DFT results

Calculations on ScZrN (space group P-6m2) with r²SCAN with the coupling to phonons yield a Sommerfeld coefficient γ in r2SCAN, with any correction for spin-orbit coupling of 2.76 mJ/(mol K²).
Calculations on YBiHf2O8 (space group P2) with r2SCAN yield a volume of 13 Å³ per atom.
With r²SCAN+DMFT at 600 K with J = 0.55 eV and a fixed double counting, paramagnetic, we obtain for Cr3Al2Ge (space group P-3m1) (j: 0.55, double counting: fixed, bands: r2scan, kelvin: 600) a paramagnet's gap by DMFT of 0.0 eV, a paramagnet's largest lasting local moment along one axis by DMFT of 2.11 μB and a largest instantaneous local moment along one axis by DMFT of 2.71 μB.
Calculations on cubic CaSe (100)/wurtzite-stannite Cu2CdSiSe4 (010) with r²SCAN+rVV10 yield a work of separation of 0.37 J/m², a shortest distance across of 2.41 Å and an interface dipole of -0.57 eV.
Calculations on Y3SBr7 (space group P3m1) with r²SCAN+rVV10 yield an electron density of states mass of 2.6 m_e, an effective density of conduction states at 300 K of 1.1e+20 per cm³, a distance to the next conduction band of 0.00 eV, a hole mass of 2.0 m_e, a hole density of states mass of 3.6 m_e and an effective density of valence states at 300 K of 1.7e+20 per cm³.
With PBEsol, we obtain for Li2TlI3 (space group P-4m2) (under an applied pressure of 1 GPa) a lowest optical phonon at the zone centre (negative if imaginary) of 22.18 cm⁻¹, a mean electronic relative permittivity of 4.637, a long-wavelength refractive index (mean over directions) of 2.153 and a birefringence (extraordinary less ordinary index) of -0.099.
Calculations on ScTi2N2 (space group Immm) with r2SCAN yield a states at the Fermi level per eV per atom of its element (Sc 3d) of 0.48, a states at the Fermi level per eV per atom of its element (Ti 3d) of 0.92 and a states at the Fermi level per eV per atom of its element (N 2p) of 0.061.
Calculations on H3CdSCl3 (space group Pm) with r²SCAN+D3(BJ) yield a volume of 18 Å³ per atom.
With HSE06, we obtain for Zn2ScO2(PO4) (space group C2/c) a calculated least direct gap of 4.94 eV and a calculated band gap with spin-orbit coupling of 4.94 eV.
Calculations on SrMg9Ag3 (space group C2/m) with r2SCAN yield a resistivity times mean free path along worst axis of 15.5 ×10⁻¹⁶ Ω m².
Calculations on Cu4MnS4 (space group I-42m) with r2SCAN yield a magnetisation of 0.23 T and a spin polarisation at Fermi level of 100 %.
With r2SCAN, we obtain for CrCo2InC (space group P4/mmm) a site moments (Cr) of 1.94 μB, a site moments (Co) of 0.99 μB, a site moments (In) of -0.07 μB and a site moments (C) of -0.13 μB.
Calculations on C15H19N (space group P-1) with HSE06 yield a calculated band gap of 4.7 eV.
Calculations on Ca3ZnCoO6 (space group C2/c) with r²SCAN+U yield a shear modulus of 69.9 GPa, a Young's modulus of 179 GPa, a Poisson ratio of 0.28, a density of 4.53 g/cm³, a hydrostatic bulk modulus of 138 GPa and a universal anisotropy index of 0.40.
Calculations on Zn2Fe3CrO8 (space group R-3m) (for T = 600 K) with r²SCAN+U yield a median free path (heat carriers) of 80 nm, a median speed (heat carriers) of 3.6 km/s and a median lifetime (heat carriers) of 16 ps.
With r²SCAN+rVV10, we obtain for Cs2LiAmAt6 (space group Fm-3m) an energy above hull of 19 meV/atom, a density of 6.38 g/cm³ and a formation energy with spin-orbit coupling of -1.209 eV/atom.